Calculated properties

- Pb2CdO2Br2 (space group C2/m), at T = 300 K: r²SCAN+rVV10 median free path (heat carriers) 19 nm, median speed (heat carriers) 1.5 km/s, median lifetime (heat carriers) 12 ps
- rhombohedral gallium(III) fluoride, at T = 600 K: r²SCAN median free path (heat carriers) 10 nm, median speed (heat carriers) 3.3 km/s, median lifetime (heat carriers) 2.9 ps
- silver aluminium diselenide (space group P42/m), at T = 300 K: r²SCAN+rVV10 median free path (heat carriers) 12 nm, median speed (heat carriers) 1.9 km/s, median lifetime (heat carriers) 5.1 ps
- ScInIrO6 (space group P-31c), at T = 600 K: r²SCAN median free path (heat carriers) 27 nm, median speed (heat carriers) 2.8 km/s, median lifetime (heat carriers) 9.6 ps